First-principles data

Cu2O (Pn-3m), Mg on Cu's site next to Zn on Cu's site by HSE06 => total spin moment for q = +2 0 μ_B
La2PtPd2 (Immm), (001) surface, 8.0 Å film by r²SCAN+rVV10 => N(E) within ~0.2 eV of E<sub>F</sub> 0.720 states/eV per atom
Cr<sub>4</sub>Mn<sub>5</sub> (I4/mmm, tetragonal) by r²SCAN => E<sub>f</sub> 0.03 eV/atom
KMoO<sub>2</sub>(PO<sub>4</sub>) (Fddd, orthorhombic) by r²SCAN+rVV10 => E<sub>f</sub> -2.35 eV/atom
CaNbV2N5 (Cmcm), (110) surface by r²SCAN => WF 3.86 eV
Ba<sub>3</sub>Se<sub>2</sub>S (Immm, orthorhombic) by r²SCAN+rVV10 => energy separation ΔE to the next valence band 0.00 eV
orthorhombic BiVO<sub>4</sub> by r²SCAN => calculated direct band gap 2.85 eV, bandgap calculated with spin–orbit coupling (SOC) 2.63 eV
In<sub>3</sub>O<sub>3</sub>(PO<sub>4</sub>) (R3m, rhombohedral) by r²SCAN+SOC => valence-band spin splitting 0.00 meV, energy separation of the spin-split conduction bands 0.00 meV
K<sub>3</sub>YAc<sub>2</sub>Se<sub>6</sub> (C2/m, monoclinic) by r²SCAN+rVV10 => E above hull 18 meV/atom, cohesive energy 4.65 eV/atom, crystal density 4.87 g/cm3, formation energy with SOC -2.064 eV/atom
BiGaTe (Cm), Sb on Te's site, site 2a at 0.25 0 0.68, in the growth that favours it most by r²SCAN+rVV10 with HSE06 band edges => formation energy at the VBM for charge state 0 0.97 eV, formation energy at the VBM for charge state -1 1.16 eV
V2CoRhGe2 (Pm) by r²SCAN => ratio of bulk modulus to shear modulus 2.39, longitudinal speed of sound 6.19 km s⁻¹, transverse acoustic velocity 3.21 km s⁻¹, mean acoustic wave velocity 3.59 km s⁻¹, Debye temperature θ<sub>D</sub> 436 K, amorphous limit of the lattice thermal conductivity 1.2 W/(m K)
Cd2SbP2I (C2/c) by r²SCAN+rVV10 => average Bader volume per Cd atom 21.6 Å³, average Bader volume per Sb atom 29.6 Å³, average Bader volume per P atom 23.4 Å³, average Bader volume per I atom 42.8 Å³
Sr<sub>4</sub>O(SeO<sub>3</sub>)Se<sub>2</sub> (Pm, monoclinic) by r²SCAN => refractive index for light polarized at θ = 19° from z and φ = 0° from x 2.009, refractive index for light polarized at θ = 71° from z and φ = 180° from x 2.049, refractive index for polarisation parallel to the b-axis 2.076
Ba<sub>3</sub>Tm<sub>2</sub>O<sub>5</sub>Cl<sub>2</sub> (I4/mmm, tetragonal) by HSE06 (remark: 4f levels left out) => calculated VBM–CBM gap 5.24 eV
BSCCO-2212 (Sr<sub>2</sub>CaBi<sub>2</sub>Cu<sub>2</sub>O<sub>8</sub>) (Ccc2, orthorhombic) by r²SCAN+rVV10 => N(E<sub>F</sub>) with SOC 0.10 per eV per atom
TiCoRuGe (F-43m, cubic), 99Ru Mössbauer parameters by r²SCAN => Ru isomer shift relative to Ru metal -0.29 mm/s, eQV_zz(Ru) -0.03 mm/s, V<sub>zz</sub>(Ru) -0.41 ×10²¹ V/m², asymmetry parameter of the electric field gradient at Ru 0.00